Calculated properties

NaLi₃S₂O₈ in P2 by the Bethe-Salpeter equation (on r²SCAN's bands) -> binding energy of the lowest singlet exciton by the Bethe-Salpeter equation 1.546 eV, separation of the lowest singlet from the first that isn't dark 168 meV, height of the lowest singlet exciton above the lowest triplet 272.0 meV
elpasolite CLLC, gap: HSE06 by the Bethe-Salpeter equation (on r²SCAN's bands) -> binding energy of the lowest singlet exciton by the Bethe-Salpeter equation 1.782 eV, height of the first bright exciton above the lowest singlet 123 meV, separation of the lowest singlet from the first that isn't dark 123 meV, total oscillator strength of the first bright exciton 0.58 per nm³, best-polarised oscillator strength of the first bright exciton 0.6 per nm³, height of the lowest singlet exciton above the lowest triplet 7.5 meV
Ga₂Cs₂As₂O₇ in P-3m1, gap: G0W0 by the Bethe-Salpeter equation (on r²SCAN's bands) -> binding energy of the lowest singlet exciton by the Bethe-Salpeter equation 1.335 eV, height of the first bright exciton above the lowest singlet 0.000 meV, separation of the lowest singlet from the first that isn't dark 0.000 meV, total oscillator strength of the first bright exciton 3.57 per nm³, best-polarised oscillator strength of the first bright exciton 5.4 per nm³, height of the lowest singlet exciton above the lowest triplet 874.0 meV
SiHBr in P2₁/m by the Bethe-Salpeter equation (on r²SCAN's bands) -> binding energy of the lowest singlet exciton by the Bethe-Salpeter equation 0.785 eV, height of the first bright exciton above the lowest singlet 0.000 meV, total oscillator strength of the first bright exciton 0.92 per nm³, best-polarised oscillator strength of the first bright exciton 2.8 per nm³, height of the lowest singlet exciton above the lowest triplet 201.3 meV
lithium hydroxide in P4/nmm by the Bethe-Salpeter equation (on r²SCAN's bands) -> binding energy of the lowest singlet exciton by the Bethe-Salpeter equation 1.491 eV, height of the first bright exciton above the lowest singlet 0.000 meV, separation of the lowest singlet from the first that isn't dark 0.000 meV, total oscillator strength of the first bright exciton 5.14 per nm³, best-polarised oscillator strength of the first bright exciton 7.7 per nm³, height of the lowest singlet exciton above the lowest triplet 266.4 meV
sodium peroxide in P4/mbm by the Bethe-Salpeter equation (on r²SCAN's bands) -> binding energy of the lowest singlet exciton by the Bethe-Salpeter equation 2.649 eV, height of the lowest singlet exciton above the lowest triplet 1044.8 meV
Sr₃Li₄Si₂N₆ in C2/m by the Bethe-Salpeter equation (on r²SCAN's bands) -> binding energy of the lowest singlet exciton by the Bethe-Salpeter equation 0.408 eV, height of the first bright exciton above the lowest singlet 0.000 meV, separation of the lowest singlet from the first that isn't dark 0.000 meV, total oscillator strength of the first bright exciton 0.60 per nm³, best-polarised oscillator strength of the first bright exciton 1.8 per nm³
cesium iodate in I-43m by the Bethe-Salpeter equation (on r²SCAN's bands) -> binding energy of the lowest singlet exciton by the Bethe-Salpeter equation 0.556 eV, height of the first bright exciton above the lowest singlet 0.000 meV, separation of the lowest singlet from the first that isn't dark 0.000 meV, total oscillator strength of the first bright exciton 2.30 per nm³, best-polarised oscillator strength of the first bright exciton 2.3 per nm³, height of the lowest singlet exciton above the lowest triplet 533.9 meV
AlHg₂SBr₂ in P-1 by the Bethe-Salpeter equation (on r²SCAN's bands) -> binding energy of the lowest singlet exciton by the Bethe-Salpeter equation 0.315 eV, height of the first bright exciton above the lowest singlet 0.000 meV, separation of the lowest singlet from the first that isn't dark 0.000 meV, height of the lowest singlet exciton above the lowest triplet 486.1 meV
RaAl2Se4 in I422 by the Bethe-Salpeter equation (on r²SCAN's bands) -> binding energy of the lowest singlet exciton by the Bethe-Salpeter equation 0.256 eV
Co₂Ca₃O₆ in C2/m by the Bethe-Salpeter equation (on r²SCAN's bands) -> binding energy of the lowest singlet exciton by the Bethe-Salpeter equation 1.772 eV, height of the first bright exciton above the lowest singlet 1143 meV, total oscillator strength of the first bright exciton 0.12 per nm³, best-polarised oscillator strength of the first bright exciton 0.4 per nm³, height of the lowest singlet exciton above the lowest triplet 656.5 meV
GeS2 in Pmc21, gap: HSE06 by the Bethe-Salpeter equation (on r²SCAN's bands) -> binding energy of the lowest singlet exciton by the Bethe-Salpeter equation 0.181 eV, height of the first bright exciton above the lowest singlet 94 meV, separation of the lowest singlet from the first that isn't dark 69 meV, height of the lowest singlet exciton above the lowest triplet 47.8 meV
K2NaAlF6 in Fm-3m by the Bethe-Salpeter equation (on r²SCAN's bands) -> binding energy of the lowest singlet exciton by the Bethe-Salpeter equation 1.730 eV, height of the first bright exciton above the lowest singlet 452 meV, total oscillator strength of the first bright exciton 13.79 per nm³, height of the lowest singlet exciton above the lowest triplet 237.6 meV
WNbLiO₆ in P-42₁m by the Bethe-Salpeter equation (on r²SCAN's bands) -> binding energy of the lowest singlet exciton by the Bethe-Salpeter equation 0.516 eV, height of the first bright exciton above the lowest singlet 162 meV, separation of the lowest singlet from the first that isn't dark 162 meV, total oscillator strength of the first bright exciton 0.11 per nm³, best-polarised oscillator strength of the first bright exciton 0.3 per nm³, height of the lowest singlet exciton above the lowest triplet 94.8 meV
selenium dioxide in P4₁2₁2 by the Bethe-Salpeter equation (on r²SCAN's bands) -> binding energy of the lowest singlet exciton by the Bethe-Salpeter equation 0.631 eV, height of the first bright exciton above the lowest singlet 364 meV, height of the lowest singlet exciton above the lowest triplet 227.6 meV
cubic CsPbF3 in Pm-3m by the Bethe-Salpeter equation (on r²SCAN's bands) -> binding energy of the lowest singlet exciton by the Bethe-Salpeter equation 0.466 eV, height of the first bright exciton above the lowest singlet 0.000 meV, total oscillator strength of the first bright exciton 3.10 per nm³, height of the lowest singlet exciton above the lowest triplet 215.9 meV
potassium disilicate in C2/c, gap: G0W0 by the Bethe-Salpeter equation (on r²SCAN's bands) -> binding energy of the lowest singlet exciton by the Bethe-Salpeter equation 1.132 eV, height of the first bright exciton above the lowest singlet 0.000 meV, separation of the lowest singlet from the first that isn't dark 0.000 meV, total oscillator strength of the first bright exciton 0.39 per nm³, best-polarised oscillator strength of the first bright exciton 1.2 per nm³, height of the lowest singlet exciton above the lowest triplet 163.8 meV
LuAsO4 in I41/amd by the Bethe-Salpeter equation (on r²SCAN's bands) -> binding energy of the lowest singlet exciton by the Bethe-Salpeter equation 0.717 eV, height of the first bright exciton above the lowest singlet 327 meV, total oscillator strength of the first bright exciton 1.10 per nm³, height of the lowest singlet exciton above the lowest triplet 366.9 meV
NbCu₂Cl₇ in P1 by the Bethe-Salpeter equation (on r²SCAN's bands) -> binding energy of the lowest singlet exciton by the Bethe-Salpeter equation 0.249 eV, height of the first bright exciton above the lowest singlet 0.000 meV, total oscillator strength of the first bright exciton 0.69 per nm³, height of the lowest singlet exciton above the lowest triplet 80.2 meV
NaNbN2 in I-42d by the Bethe-Salpeter equation (on r²SCAN's bands) -> binding energy of the lowest singlet exciton by the Bethe-Salpeter equation 0.321 eV, height of the first bright exciton above the lowest singlet 0.000 meV, separation of the lowest singlet from the first that isn't dark 0.000 meV, total oscillator strength of the first bright exciton 5.90 per nm³, best-polarised oscillator strength of the first bright exciton 8.9 per nm³, height of the lowest singlet exciton above the lowest triplet 95.9 meV
1T-Sc₂CCl₂ by the Bethe-Salpeter equation (on r²SCAN's bands) -> binding energy of the lowest singlet exciton by the Bethe-Salpeter equation 0.314 eV, height of the first bright exciton above the lowest singlet 8 meV, total oscillator strength of the first bright exciton 3.02 per nm³, best-polarised oscillator strength of the first bright exciton 4.5 per nm³, height of the lowest singlet exciton above the lowest triplet 35.7 meV